Simulation summary

DFT (r2SCAN) gives Mg7Ga [P-6m2, hexagonal] a unit-cell volume of 171.4 Å³ and a number of atoms in the cell of 8.